At the DFT (r2SCAN) level, the (101) surface of MoSi2-type Ti2Pd (I4/mmm) (ending in Ti over Pd) shows an E_vac − E_F of 3.2 eV.
At the r2SCAN+rVV10 level, Ca₅Y₃Se₈ (#166) shows an imaginary part of the interband dielectric function at 0.5 eV of 9.3, an imaginary part of the interband dielectric function at 0.75 eV of 2.4, an imaginary part of the interband dielectric function at 1 eV of 2.5, an imaginary part of the interband dielectric function at 1.25 eV of 1.8, an imaginary part of the interband dielectric function at 1.5 eV of 1.2 and an imaginary part of the interband dielectric function at 2 eV of 0.79.